{"formula": "CrLiS2", "sg": "P-3m1", "xc": "r2SCAN", "field gradient Vzz (Li) [×10²¹ V/m²]": -0.013, "field gradient's asymmetry (Li)": 0.01, "quadrupole coupling size (Li) [MHz]": 0.012, "highest NQR line (Li) [MHz]": 0.006, "field gradient Vzz (Cr) [×10²¹ V/m²]": 0.34, "field gradient's asymmetry (Cr)": 0.40}